Simulation summary

GGA-PBEsol predicts that RuOsAl2 (P4/mmm) has a unit-cell volume of 53.26 Å³, a number of atoms in the cell of 4 and a volume per atom of 13.32 Å³.